When Mn3 Pt4 Zn1 (space group #47) is calculated with r2SCAN meta-GGA, the electrons per atom (filled shells, Mn 3d) is 5.5, the band centre from the Fermi level (filled shells, Mn 3d) is -3.53 eV, the electrons per atom (filled shells, Pt 5d) is 9.2, the band centre from the Fermi level (filled shells, Pt 5d) is -3.74 eV, the electrons per atom (filled shells, Zn 3d) is 10 and the band centre from the Fermi level (filled shells, Zn 3d) is -7.54 eV.
We ran MACE-MPA-0 (machine-learned potential) on Br1 Cl1 Cs6 O2 (space group #65) and found that its bulk modulus is 17 GPa.